Task: estimate the r2SCAN meta-GGA result for Pr6Fe13Pb (#140).
Answer: largest local spin moment inside an atomic sphere, neglecting 4f moments 2.91 μ_B and energy difference E_non-AM − EAM between the most stable non-altermagnetic and altermagnetic orders -177 meV per magnetic atom

Task: estimate the r2SCAN meta-GGA result for double perovskite Sr2HoRuO6.
Answer: largest local spin moment inside an atomic sphere, neglecting 4f moments 1.60 μ_B, average spin splitting within 1 eV below the valence band maximum 0.014 eV, avg. spin splitting (CBM to CBM + 1 eV) 0.008 eV and energy difference E_non-AM − EAM between the most stable non-altermagnetic and altermagnetic orders -0.7 meV per magnetic atom